Simulation summary

LaY8 [Fmm2, No. 42] was studied in r²SCAN, where its hull distance equals 54 meV per atom, its cohesive energy per atom equals 4.05 eV atom⁻¹, its Fermi-level density of states equals 0.98 per eV per atom, its γ_band equals 20.88 mJ/(mol K²) and its density equals 4.57 g cm⁻³.
Within r²SCAN, Ni10ZnP3 [P-3m1, No. 164] is found to have a hull distance of 0.0 meV per atom, a cohesive energy per atom of 4.58 eV atom⁻¹, a Fermi-level density of states of 0.46 per eV per atom, a γ_band of 15.1 mJ/(mol K²) and a density of 8.06 g cm⁻³.
ThMn2Ge2 [I4/mmm] was studied in r²SCAN, where its hull distance equals 0.0 meV per atom, its cohesive energy per atom equals 4.63 eV atom⁻¹, its Fermi-level density of states equals 0.26 per eV per atom, its γ_band equals 3.10 mJ/(mol K²), its density equals 8.58 g cm⁻³ and its heat of formation with spin-orbit effects included equals -0.600 eV atom⁻¹.
Sc4InBiO [Cmcm, No. 63] was studied in r²SCAN, where its hull distance equals 81 meV per atom, its cohesive energy per atom equals 4.69 eV atom⁻¹, its Fermi-level density of states equals 0.48 per eV per atom, its γ_band equals 7.91 mJ/(mol K²), its density equals 5.97 g cm⁻³ and its heat of formation with spin-orbit effects included equals -1.302 eV atom⁻¹.
Within r²SCAN, Sr3Pd4Ga2 [C2/m, No. 12] is found to have a hull distance of 11 meV per atom, a cohesive energy per atom of 3.77 eV atom⁻¹, a Fermi-level density of states of 0.47 per eV per atom, a γ_band of 9.90 mJ/(mol K²) and a density of 6.57 g cm⁻³.
Within r²SCAN, ZrV2Pd9 [R-3m] is found to have a hull distance of 5 meV per atom, a cohesive energy per atom of 4.79 eV atom⁻¹, a Fermi-level density of states of 0.56 per eV per atom, a γ_band of 16.0 mJ/(mol K²) and a density of 10.55 g cm⁻³.
Within r²SCAN, Y3Co4Ge4 [I-43m, No. 217] is found to have a hull distance of 52 meV per atom, a cohesive energy per atom of 4.81 eV atom⁻¹, a Fermi-level density of states of 0.38 per eV per atom, a γ_band of 9.8 mJ/(mol K²) and a density of 6.96 g cm⁻³.
Zr2Ni17 [R-3m, No. 166] was studied in r²SCAN, where its hull distance equals 44 meV per atom, its cohesive energy per atom equals 4.91 eV atom⁻¹, its Fermi-level density of states equals 1.01 per eV per atom, its γ_band equals 45.4 mJ/(mol K²) and its density equals 8.79 g cm⁻³.
Ba2Pd6CuSi [C2/m] was studied in r²SCAN, where its hull distance equals 55 meV per atom, its cohesive energy per atom equals 4.27 eV atom⁻¹, its Fermi-level density of states equals 0.33 per eV per atom, its γ_band equals 7.7 mJ/(mol K²) and its density equals 7.96 g cm⁻³.
Within r²SCAN, ScNi4Ga [Cmmm, No. 65] is found to have a hull distance of 0.0 meV per atom, a cohesive energy per atom of 4.68 eV atom⁻¹, a Fermi-level density of states of 0.54 per eV per atom, a γ_band of 7.62 mJ/(mol K²) and a density of 7.44 g cm⁻³.
Within r²SCAN, ScCu6In6 [Immm, No. 71] is found to have a hull distance of 24 meV per atom, a cohesive energy per atom of 3.37 eV atom⁻¹, a Fermi-level density of states of 0.26 per eV per atom, a γ_band of 7.9 mJ/(mol K²) and a density of 8.37 g cm⁻³.
Ti5Si3O [P6_3/mcm, No. 193] was studied in r²SCAN, where its hull distance equals 0.0 meV per atom, its cohesive energy per atom equals 5.79 eV atom⁻¹, its Fermi-level density of states equals 0.53 per eV per atom, its γ_band equals 11.16 mJ/(mol K²) and its density equals 4.64 g cm⁻³.
Ca3YPd4 [P4/mmm] was studied in r²SCAN, where its hull distance equals 2 meV per atom, its cohesive energy per atom equals 4.08 eV atom⁻¹, its Fermi-level density of states equals 0.33 per eV per atom, its γ_band equals 6.24 mJ/(mol K²) and its density equals 6.10 g cm⁻³.
Within r²SCAN, ZrNi2Au [I-4m2, No. 119] is found to have a hull distance of 79 meV per atom, a cohesive energy per atom of 5.02 eV atom⁻¹, a Fermi-level density of states of 0.30 per eV per atom, a γ_band of 2.80 mJ/(mol K²), a density of 11.51 g cm⁻³ and a heat of formation with spin-orbit effects included of -0.440 eV atom⁻¹.
LaZr2Co9 [R-3m, No. 166] was studied in r²SCAN, where its hull distance equals 88 meV per atom, its cohesive energy per atom equals 4.90 eV atom⁻¹, its Fermi-level density of states equals 0.94 per eV per atom, its γ_band equals 26.5 mJ/(mol K²) and its density equals 8.31 g cm⁻³.
Nb3Au2 [I4/mmm, No. 139] was studied in r²SCAN, where its hull distance equals 57 meV per atom, its cohesive energy per atom equals 5.36 eV atom⁻¹, its Fermi-level density of states equals 0.58 per eV per atom, its γ_band equals 6.85 mJ/(mol K²), its density equals 12.74 g cm⁻³ and its heat of formation with spin-orbit effects included equals -0.168 eV atom⁻¹.
Nb4GeC2 [Cmcm, No. 63] was studied in r²SCAN, where its hull distance equals 52 meV per atom, its cohesive energy per atom equals 7.01 eV atom⁻¹, its Fermi-level density of states equals 0.37 per eV per atom, its γ_band equals 6.16 mJ/(mol K²) and its density equals 7.98 g cm⁻³.
Within r²SCAN, MgPd2 [I4/mmm] is found to have a hull distance of 60 meV per atom, a cohesive energy per atom of 3.83 eV atom⁻¹, a Fermi-level density of states of 0.30 per eV per atom, a γ_band of 2.16 mJ/(mol K²) and a density of 8.58 g cm⁻³.
Within r²SCAN, Hf5Zn [P4/mmm, No. 123] is found to have a hull distance of 49 meV per atom, a cohesive energy per atom of 5.60 eV atom⁻¹, a Fermi-level density of states of 1.12 per eV per atom, a γ_band of 15.90 mJ/(mol K²), a density of 12.62 g cm⁻³ and a heat of formation with spin-orbit effects included of -0.054 eV atom⁻¹.
Within r²SCAN, Y3BSe2 [Fddd, No. 70] is found to have a hull distance of 15 meV per atom, a cohesive energy per atom of 5.50 eV atom⁻¹, a Fermi-level density of states of 0.16 per eV per atom, a γ_band of 2.28 mJ/(mol K²) and a density of 5.31 g cm⁻³.
Within r²SCAN, SrNiGe3 [I4mm] is found to have a hull distance of 0.0 meV per atom, a cohesive energy per atom of 4.08 eV atom⁻¹, a Fermi-level density of states of 0.34 per eV per atom, a γ_band of 4.00 mJ/(mol K²) and a density of 6.37 g cm⁻³.
Within r²SCAN+U, CuZn2IrO6 [P2_1/c, No. 14] is found to have a hull distance of 61 meV per atom, a Fermi-level density of states of 0.06 per eV per atom, a γ_band of 1.4 mJ/(mol K²), a density of 7.62 g cm⁻³ and a heat of formation with spin-orbit effects included of -1.126 eV atom⁻¹.
Within r²SCAN, Sr7Os4O19 [C2/m, No. 12] is found to have a hull distance of 0.0 meV per atom, a cohesive energy per atom of 5.52 eV atom⁻¹, a Fermi-level density of states of 0.28 per eV per atom, a γ_band of 19.5 mJ/(mol K²), a density of 7.14 g cm⁻³ and a heat of formation with spin-orbit effects included of -2.219 eV atom⁻¹.
Within r²SCAN, Mg5HfRh6 [Cmmm] is found to have a hull distance of 0.0 meV per atom, a cohesive energy per atom of 4.62 eV atom⁻¹, a Fermi-level density of states of 0.38 per eV per atom, a γ_band of 10.8 mJ/(mol K²), a density of 8.40 g cm⁻³ and a heat of formation with spin-orbit effects included of -0.656 eV atom⁻¹.